{"formula": "Ru4Ir5", "sg": "No. 139", "xc": "r2SCAN", "bulk modulus [GPa]": 361}
{"formula": "CdBi2", "sg": "No. 98", "xc": "r2SCAN+rVV10", "bulk modulus [GPa]": 32}
{"formula": "Ba2RhN", "sg": "No. 123", "xc": "r2SCAN+rVV10", "bulk modulus [GPa]": 55}
{"formula": "ordered Ba3As1.5P0.5", "sg": "No. 14", "xc": "r2SCAN+rVV10", "bulk modulus [GPa]": 28}
{"formula": "CoAgSn6", "sg": "No. 148", "xc": "PBEsol", "bulk modulus [GPa]": 66}
{"formula": "BaSn3O4", "sg": "No. 190", "xc": "r2SCAN", "bulk modulus [GPa]": 40}
{"formula": "Nb8Fe", "sg": "No. 69", "xc": "MEAM (force field)", "bulk modulus [GPa]": 173}
{"formula": "nickelaustinite (CaNi(AsO4)(OH))", "xc": "r2SCAN+U", "bulk modulus [GPa]": 102}
{"formula": "CoZnSn", "sg": "Cmcm", "xc": "r2SCAN", "bulk modulus [GPa]": 111}
{"formula": "ordered ZnSi0.5Ge0.5PSb", "sg": "No. 1", "case": "1 + 1 superlattice", "xc": "MACE-MPA-0 (machine-learned potential)", "bulk modulus [GPa]": 64}
{"formula": "Cu2AuAsSe4", "sg": "I-42m", "xc": "PBEsol", "bulk modulus [GPa]": 70}
{"formula": "V3Si2O8", "sg": "Pc", "xc": "r2SCAN+U", "bulk modulus [GPa]": 186}